Simulation summary

| crystal | space group | theory | result |
|---|---|---|---|
| Cs3In2P3 | P21/m | r²SCAN+rVV10 | mean Bader charge (Cs) 0.73 e; mean Bader charge (In) 0.82 e; mean Bader charge (P) -1.28 e |
| LaHTe | P-6m2 | r²SCAN | mean Bader charge (La) 1.74 e; mean Bader charge (H) -0.62 e; mean Bader charge (Te) -1.12 e |
| CaTiVO5 | C2/c | r²SCAN+U | mean Bader charge (Ca) 1.64 e; mean Bader charge (Ti) 2.41 e; mean Bader charge (V) 2.12 e; mean Bader charge (O) -1.23 e |
| NiPd2Pt | P4mm | r²SCAN | mean Bader charge (Ni) 0.43 e; mean Bader charge (Pd) -0.07 e; mean Bader charge (Pt) -0.29 e |
| Na3CrTi2S6 | C2/m | r²SCAN | mean Bader charge (Na) 0.86 e; mean Bader charge (Cr) 1.42 e; mean Bader charge (Ti) 1.75 e; mean Bader charge (S) -1.25 e |
| ZnTe (zinc telluride) | P6422 | r²SCAN+rVV10 | mean Bader charge (Zn) 0.60 e; mean Bader charge (Te) -0.60 e |
| NbAs2 (niobium diarsenide) | C2/m | r²SCAN | mean Bader charge (Nb) 1.29 e; mean Bader charge (As) -0.65 e |
| RaAl2Si2O8 | P-3 | r²SCAN | mean Bader charge (Ra) 1.74 e; mean Bader charge (Al) 2.58 e; mean Bader charge (Si) 3.34 e; mean Bader charge (O) -1.70 e |
| BaRuGe2 | P21/m | r²SCAN | mean Bader charge (Ba) 1.20 e; mean Bader charge (Ru) -0.55 e; mean Bader charge (Ge) -0.33 e |
| Ca2IrCu3 | R-3m | r²SCAN | mean Bader charge (Ca) 1.29 e; mean Bader charge (Ir) -1.48 e; mean Bader charge (Cu) -0.37 e |
| HfIrAl | Cmcm | r²SCAN | mean Bader charge (Hf) 1.76 e; mean Bader charge (Ir) -3.34 e; mean Bader charge (Al) 1.58 e |
| Sr2Bi2O5 | P21/m | r²SCAN | mean Bader charge (Sr) 1.63 e; mean Bader charge (Bi) 1.65 e; mean Bader charge (O) -1.31 e |
| Hf2VPtN | P4/mmm | r²SCAN | mean Bader charge (Hf) 1.77 e; mean Bader charge (V) 0.99 e; mean Bader charge (Pt) -2.51 e; mean Bader charge (N) -2.02 e |
| Mg2Zn3Ge | R-3m | r²SCAN | mean Bader charge (Mg) 1.56 e; mean Bader charge (Zn) -0.54 e; mean Bader charge (Ge) -1.49 e |
| Tl2HgSn3Br8 | R3m | r²SCAN+rVV10 | mean Bader charge (Tl) 0.70 e; mean Bader charge (Hg) 0.00 e; mean Bader charge (Sn) 1.18 e; mean Bader charge (Br) -0.62 e |
| Ag5Au4Zn | P-1 | r²SCAN | mean Bader charge (Ag) 0.14 e; mean Bader charge (Au) -0.31 e; mean Bader charge (Zn) 0.55 e |